crystal, symmetry, experimental value, theory, remark, calculated energy gap [eV]
1T-PtS2, P-3m1, band gap 0.95 eV (layer-type structure), HSE06, it relaxed far from the starting structure, 2.3
tetragonal MgIn2SnN4, I-42m, -, HSE06, -, 1.3
tetragonal CuGaSi2As4, I-42m, -, HSE06, -, 0.6
trigonal ordered Ba0.5Ca0.5AgZn, P-3m1, -, HSE06, -, 0.0